First-principles data

MgHfPdZn intermetallic (#216) by r2SCAN → unit cell volume 271.5 Å³, number of formula units Z 4, volume per atom 16.97 Å³
GaAl$_{7}$P$_{3}$As$_{4}$Sb (#6) by PET-OMat-S+D3(BJ) (machine-learned potential) → cell volume 359.7 Å³, number of formula units Z 1
EuSb2O6 (P-31m) by r2SCAN → cell volume V 129.5 Å³, number of atoms in the cell 9, volume per atom 14.39 Å³
Cu$_{3}$Sc$_{3}$Ge$_{2}$Si (#189) by r2SCAN → unit-cell volume (Z = 1) 142.6 Å³, volume per atom 15.84 Å³
WSnS$_{2}$Se$_{2}$ (#10) by rev-vdW-DF2 → unit-cell volume (Z = 1) 135.0 Å³
BN (#42) by LDA → cell volume V (8 atoms) 70.70 Å³
antifluorite K2O (Fm-3m) by rVV10 → unit cell volume (Z = 4) 262.1 Å³
Hg$_{6}$S$_{3}$Se$_{2}$Te (#156) by r2SCAN (remark: doubtful: two programs disagree under PBEsol) → unit cell volume 344.5 Å³, number of formula units Z 1, volume per atom 28.71 Å³
GeC (#166) by GFN1-xTB (tight binding) → unit cell volume (hexagonal axes, 12 atoms) 155.1 Å³, volume per atom 12.92 Å³
HfV$_{3}$ intermetallic (#225) by r2SCAN → volume of the unit cell (16 atoms) 244.5 Å³, volume per atom 15.28 Å³
ZrHf$_{4}$CN$_{4}$ (#160) by PBE → cell volume (hexagonal axes, 30 atoms) 358.6 Å³
PdGaAl intermetallic (#216) by vdW-DF3-opt2 → conventional cell volume 207.4 Å³, number of formula units Z 4